Simulation summary

formula; space group; functional; remark; enthalpy of formation [eV/atom]
Mg2ZnTe3; P-3m1, no. 164; AM05; -; -0.56
InSnSb; P3m1, no. 156; RPA@r²SCAN; doubtful: it includes the strain energy of another functional's geometry; 0.00
K2CuTaSe4; Fddd, no. 70; r²SCAN+rVV10; -; -1.09
Hf3ZnO; Cmcm, no. 63; DFT (r2SCAN); -; -1.23
MgAu5Al; P4/mmm, no. 123; DFT (PBEsol); -; -0.37
MgAl2SnO6; P-3m1; r²SCAN+D3(BJ); -; -2.67
ScZr6N8; Fm-3m; DFT (r2SCAN); -; -1.90
Ag2BiGaSe4; C2/m, no. 12; PET-OMat-S (machine-learned potential); -; -0.25
Li2SiS3; Cmc21; DFT (LDA); -; -1.16
AuSb3S; P21/m, no. 11; r²SCAN+rVV10; -; -0.03
BaVBiO6; P312, no. 149; AM05; -; -1.90
Ta3TiN2; P3m1, no. 156; DFT (r2SCAN); -; -1.09
Mg2Sn2As3P; C2, no. 5; DFT (r2SCAN); -; -0.41
Ti7Sn4; R-3m; r²SCAN+rVV10; -; -0.39
Pb2ZrTiO6; Cm; DFT (LDA); -; -2.65
In2O(PO4); P-1, no. 2; DFT (r2SCAN); -; -2.10